Computed values

- VTiSc2O6 in R3, No. 146: r2SCAN+U isochoric heat capacity (50 K) 13 J/(mol K), isochoric heat capacity (100 K) 58 J/(mol K), isochoric heat capacity (200 K) 144 J/(mol K), isochoric heat capacity (298 K) 189 J/(mol K), isochoric heat capacity (600 K) 232 J/(mol K), isochoric heat capacity (1000 K) 243 J/(mol K)